SnBiSbO6 in P312, Ni-for-Sn substitution by r²SCAN with HSE06 band edges (remark: further charges may be stable) -> acceptor level (0/-) above E_v 1.22 eV, acceptor level (0/-) below E_c 2.23 eV, double acceptor level (-/2-) above E_v 1.38 eV, double acceptor level (-/2-) below E_c 2.07 eV
α-quartz SiO2 in P3221, Zr on Si's site next to interstitial Li by HSE06 (remark: the host may rearrange around Zr_Si–Li_i(-1)) -> acceptor level (0/-) above E_v 6.31 eV, acceptor level (0/-) below E_c 1.47 eV
GaVO4 in C2/m, interstitial Ga by r²SCAN with HSE06 band edges -> triple donor level (3+/2+) above E_v 2.12 eV, triple donor level (3+/2+) below E_c 1.59 eV, double donor level (2+/+) above E_v 3.27 eV, donor level (+/0) above E_v 3.40 eV
barium hexafluorogermanate (BaGeF6) in R-3m, Al-for-Ge substitution by DD-RSH-CAM (remark: further charges may be stable) -> acceptor level (0/-) above E_v 4.26 eV, acceptor level (0/-) below E_c 8.63 eV
CaMg3C4O12 in R32, O monovacancy, site 18f at 0.01 0.21 0.18 by DD-RSH-CAM (remark: further charges may be stable) -> transition level (2+/0) above E_v 4.74 eV, transition level (2+/0) below E_c 5.41 eV, acceptor level (0/-) above E_v 8.02 eV, acceptor level (0/-) below E_c 2.12 eV, double acceptor level (-/2-) above E_v 9.08 eV, double acceptor level (-/2-) below E_c 1.07 eV
Bi3NbO7 (bismuth niobium oxide) in P-1, O monovacancy, site 2i at 0.28 0.04 0.43 by HSE06 (remark: further charges may be stable; By its imaginary polar vibration the perfect crystal would distort at 0 K, and these numbers are for the undistorted form) -> transition level (2+/0) above E_v 2.74 eV, transition level (2+/0) below E_c 0.77 eV
magnesium oxide (MgO), pair made of a Na-for-Mg substitution and a Ti-for-Mg substitution by HSE06 -> donor level (+/0) above E_v 3.51 eV, donor level (+/0) below E_c 3.03 eV, acceptor level (0/-) above E_v 5.38 eV, acceptor level (0/-) below E_c 1.16 eV
Si2N2O in Cmc21, C on N's site next to a vacancy of N by PBE0 (remark: C_N–v_N can rearrange into a lower defect) -> triple donor level (3+/2+) above E_v 0.78 eV, double acceptor level (-/2-) above E_v 4.85 eV